First-principles data

stannite CuZn2InS4 (I-42m), Mn on In's site
functional: the study of a defect (r2SCAN, along one configuration coordinate)
defect emission linewidth (FWHM) at T = 300 K: 0.18 eV

alpha-alumina, F on the O site adjacent to an O self-interstitial
functional: r2SCAN
remark: the host may rearrange around F_O–O_i(+1)
pair binding energy (F_O⁺ + Oᵢ⁰ ⇌ (F_O-Oᵢ)⁺, positive if bound): 0.39 eV

SnGa₃Zn₄Ca₂ (#115)
functional: r2SCAN
elastic tensor component C11: 104 GPa
elastic tensor component C12: 28.9 GPa
elastic tensor component C13: 48.0 GPa
elastic tensor component C33: 108 GPa
elastic tensor component C44: 28.1 GPa
elastic tensor component C66: 33.5 GPa

AuLiSrGeS₂Se₂ (#1)
functional: rev-vdW-DF2
ΔHf: -0.96 eV/atom

KTl2AgCl4 (Imma)
functional: r2SCAN+rVV10
ΔHf: -1.30 eV/atom

SnZr₃O₄F₆ (#225)
functional: r2SCAN
remark: has imaginary modes; without LO-TO splitting
highest phonon wavenumber at q = 0 (without LO–TO splitting): 660 cm-1

ZnIn2GeN4 (I-42m)
functional: AMSET without the carriers' screening of phonons (r2SCAN's bands fitted to HSE06's, with spin-orbit coupling)
μp at 600 K from AMSET: 13 cm²/Vs
(S²σ)_max for hole doping (AMSET, T = 600 K): 19.8 μW/(cm K²)
AMSET-predicted Seebeck coefficient α at nh = 10¹⁹ cm⁻³ and T = 600 K: 482 μV/K
dimensionless figure of merit at 600 K, optimized over hole concentration, for an assumed phonon thermal conductivity: 0.71
second-best-axis μp at 600 K computed with AMSET: 12 cm²/Vs
inverse hole lifetime due to polar phonons in the impurity-free crystal at 600 K: 120.5 per ps

calcium strontium orthosilicate (#14)
functional: r2SCAN+rVV10
density ρ: 4.08 g/cm^3
energy above the convex hull of competing phases: 5 meV per atom
cohesive energy: 6.27 eV/atom
measured: SrCaSiO4 (α'L, Pna21): density 3.946 g/cm³ (X-ray density)